Calculated properties

Within PW91, SiS2 (space group P3221) is found to have an electron band mass of 0.49 m_e. Within SCAN, GeSiC2 (space group R3m) is found to have an electron band mass of 0.30 m_e. ScYGaN3 (space group P3m1, no. 156) (keeping the ScInGaN3 lattice) was studied in DFT (PBE), where its electron band mass equals 0.35 m_e. Within vdW-DF-C09, HgZn2Te3 (space group I-4m2, no. 119) is found to have an electron band mass of 0.04 m_e.